Q: What does DFT-PBE give for La3YMn4Ge4 (space group P4mm)?
A: The unit cell volume (12 atoms) is 258.8 Å³.

Task: estimate the DFT-PBEsol result for chalcopyrite AgGaSe2.
Answer: unit-cell volume 388.8 Å³ and number of formula units Z 4

Task: estimate the DFT (r2SCAN) result for In2B (space group C2/m).
Answer: unit cell volume (144 atoms) 2985 Å³

Task: estimate the DFT (r2SCAN) result for BaAg2ZnSn (space group Imm2).
Answer: cell volume V 248.8 Å³, number of atoms in the cell 10 and volume per atom 24.88 Å³

Q: What does DFT (r2SCAN) give for KBiSCl2 (space group P21/m)?
A: The volume of the unit cell is 303.8 Å³, the number of atoms in the cell is 10 and the volume per atom is 30.38 Å³.

Q: What does r²SCAN+U give for MgFe2TeCl4 (space group C2)?
A: The unit-cell volume (16 atoms) is 377.0 Å³.

Q: What does SCAN give for LuTe (space group P-6m2)?
A: The unit cell volume is 54.04 Å³, the number of atoms in the cell is 2 and the volume per atom is 27.02 Å³.

Q: What does r²SCAN+rVV10 give for C24H24Cl6Cu2N4O8 (space group P-1)?
A: The unit cell volume is 747.3 Å³, the number of atoms in the cell is 68 and the volume per atom is 10.99 Å³.

Task: estimate the DFT (r2SCAN) result for CaC2-II (space group C2/c).
Answer: volume of the unit cell 193.9 Å³, number of atoms in the cell 12 and volume per atom 16.16 Å³

Q: What does MACE-MPA-0 (machine-learned potential) give for InCu3Se2 (space group C2/m)?
A: The cell volume V is 476.9 Å³, the number of atoms in the cell is 24 and the volume per atom is 19.87 Å³.

Q: What does LAK give for LiTaPtZn (space group F-43m)?
A: The unit cell volume is 237.4 Å³ and the number of atoms in the cell is 16.

Q: What does r²SCANh give for Mg12BeS13 (space group R3)?
A: The volume of the conventional unit cell (hexagonal axes) is 1705 Å³ and the number of atoms in the cell is 78.

Q: What does DFT-PBEsol give for In2Al3As3Bi2 (space group Imm2)?
A: The cell volume (20 atoms) is 566.3 Å³.

Q: What does DFT-PBE give for anatase TiO2 (space group I41/amd)?
A: The unit cell volume is 140.6 Å³ and the number of formula units Z is 4.

Task: estimate the DFT (LDA) result for ZrCdZn2 (space group F-43m).
Answer: cell volume V 266.9 Å³ and number of formula units Z 4

Task: estimate the PET-OMat-S (machine-learned potential) result for TiSiC2 (space group P3m1).
Answer: volume of the conventional unit cell (Z = 1) 47.51 Å³